ordered Ba0.5Sr0.5Se0.75Te0.25 (I4/mmm), under an applied pressure of 4 GPa; hybrid DFT (HSE06); ΔV/V0 -8.388 %
RbNa2TaSe4 (I-42m), under an applied pressure of 4 GPa; DFT (r2SCAN); ΔV/V0 -14.02 %
ordered InP0.5Sb0.5 (P-4m2), under an applied pressure of 6 GPa; DFT (r2SCAN); ΔV/V0 -7.916 %
CuAu-ordered Ga0.5Al0.5N (P-4m2), under an applied pressure of 12 GPa; DFT (r2SCAN); ΔV/V0 -5.144 %
COS (R3m), under an applied pressure of 1 GPa; HSE06+D3; ΔV/V0 -12.76 %
Cs6OSe2 (P-3m1), under an applied pressure of 1.5 GPa; hybrid DFT (HSE06); ΔV/V0 -7.678 %
ZrAs2O6F2 (P-3m1), under an applied pressure of 4 GPa; HSE06+D3 (remark: doubtful: two programs disagree under rVV10); ΔV/V0 -17.03 %
Mn2S3 (R-3c), under an applied pressure of 4.5 GPa; DFT-PBEsol; ΔV/V0 -4.125 %